Calculated properties

## monoclinic RbK₂(TeO₃)F (Cm, #8)
DFT (r2SCAN) results
unit cell volume (Z = 2): 327.8 Å³

## cubic Tm₃Ni₆Cu₂ (Im-3m, #229)
DFT (r2SCAN) results
unit cell volume (44 atoms): 648.6 Å³
volume per atom: 14.74 Å³

## IrO2 (P42/mnm)
DFT (LDA) results
unit cell volume (Z = 2): 61.41 Å³

## tetragonal NiAu₃ (I4/mmm, #139)
EAM (force field) results
unit cell volume (Z = 2): 124.9 Å³

## trigonal Ti₄Al₂CO (P-3m1, #164)
DFT (r2SCAN) results
unit cell volume: 107.0 Å³
number of formula units Z: 1

## o-Fe₇C₃ (Pnma, #62)
rVV10 results
unit cell volume: 368.0 Å³
number of formula units Z: 4

## monoclinic TiNbCrMnNi (P2₁/m, #11)
DFT (r2SCAN) results
unit cell volume: 1106 Å³
number of atoms in the cell: 80
volume per atom: 13.82 Å³

## rhombohedral gallium phosphide (R-3m, #166)
DFT (r2SCAN) results
unit cell volume (hexagonal axes): 247.7 Å³
number of atoms in the cell: 12

## CdZn3Se2Te2 (Pm)
DFT (PBEsol) results
unit cell volume (8 atoms): 211.2 Å³

## Ta4Pd5Pt (Cmmm)
r2SCAN+SOC results
unit cell volume: 317.2 Å³
number of atoms in the cell: 20

## Zr4Sn2CN (P-3m1)
DFT (PBEsol) results
unit cell volume: 137.7 Å³
number of formula units Z: 1

## trigonal InZrN (P3m1, #156)
DFT (r2SCAN) results
unit cell volume (12 atoms): 205.0 Å³
volume per atom: 17.08 Å³

## monoclinic Zn₃V₂TeO₁₀ (P2₁/c, #14)
DFT (r2SCAN) results
unit cell volume: 868.5 Å³
number of formula units Z: 4

## trigonal CoCuAl₃ (P3m1, #156)
PET-OMat-S (machine-learned potential) results
unit cell volume (Z = 1): 71.06 Å³

## tetragonal Sr₂CoB₂O₇ (P-42₁m, #113)
DFT (r2SCAN) results
unit cell volume (24 atoms): 283.0 Å³
volume per atom: 11.79 Å³

## fluorite CdF2 (Fm-3m)
DFT (PBE) results
unit cell volume: 165.6 Å³
number of atoms in the cell: 12

## tetragonal Li₆PbSi (P4/mmm, #123)
DFT (r2SCAN) results
unit cell volume: 131.7 Å³
number of formula units Z: 1
volume per atom: 16.46 Å³

## monoclinic MgAu₂Al (Cm, #8)
PET-OMAD-S (machine-learned potential) results
unit cell volume: 134.0 Å³
number of formula units Z: 2

## rhombohedral La₂Mg₁₅Zn₂ (R-3m, #166)
DFT (r2SCAN) results
unit cell volume (hexagonal axes): 1350 Å³
number of atoms in the cell: 57
volume per atom: 23.68 Å³

## tetragonal BaMnRhP₂ (I-4m2, #119)
MACE-MPA-0 (machine-learned potential) results
unit cell volume (10 atoms): 199.2 Å³
volume per atom: 19.92 Å³

## trigonal InGaN₂ (P3m1, #156)
vdW-DF-C09 results
unit cell volume: 54.86 Å³
number of formula units Z: 1

## HfZr3S8 (Amm2)
DFT (PBEsol) results
unit cell volume: 478.4 Å³
number of formula units Z: 2

## CaF2-type platinum dialuminide
PET-MAD-S 1.6 (machine-learned potential) results
unit cell volume: 206.9 Å³
number of atoms in the cell: 12
volume per atom: 17.24 Å³

## cubic Ti₉Pt₇N₂ (Pm-3m, #221)
DFT (PBEsol) results
unit cell volume (36 atoms): 505.4 Å³
volume per atom: 14.04 Å³

## rhombohedral Ga₆BP₆Sb (R3m, #160)
DFT (r2SCAN) results
unit cell volume (hexagonal axes): 845.3 Å³
number of atoms in the cell: 42
volume per atom: 20.13 Å³

## tetragonal CoRh₄Ni₂Cu (P4mm, #99)
PET-OMat-S (machine-learned potential) results
unit cell volume (Z = 1): 101.4 Å³
volume per atom: 12.67 Å³

## hexagonal Hf₂Fe₁₇ (P6₃/mmc, #194)
DFT (r2SCAN) results
unit cell volume (38 atoms): 495.1 Å³

## Na2VNO6 (R32)
PET-MAD-S 1.6 (machine-learned potential) results
unit cell volume (hexagonal axes, 30 atoms): 402.9 Å³

## orthorhombic Ta₃Ti₂W₃ (Immm, #71)
DFT (PBEsol) results
unit cell volume: 263.7 Å³
number of formula units Z: 2

## rhombohedral In₅Au₂Sb₇ (R3m, #160)
MACE-MPA-0 (machine-learned potential) results
unit cell volume (hexagonal axes, Z = 3): 1438 Å³

## tetragonal BaCdO₂ (P4/mmm, #123)
DFT (PBEsol) results
unit cell volume (4 atoms): 68.37 Å³

## monoclinic Sn₃Cd₃STe₅ (Cm, #8)
PET-OMAD-S (machine-learned potential) results
unit cell volume: 667.2 Å³
number of formula units Z: 2